Computed values

Meep, on r²SCAN+rVV10 gives BaMgGe (space group P4/nmm) an extinction ratio of the wire grid at 193 nm of 7.7 dB and a WGP transmission T (λ = 193 nm) of 25 %.

Meep, on r²SCAN predicts that CoThY2 (space group Pnma, no. 62) has an extinction ratio of the wire grid at 193 nm of 10.2 dB and a WGP transmission T (λ = 193 nm) of 25 %.